DFT results

the lead bismuth tantalum oxide Pb2BiTaO6 [Pmm2] was studied in rev-vdW-DF2, where its cell volume (10 atoms) equals 169.6 Å³.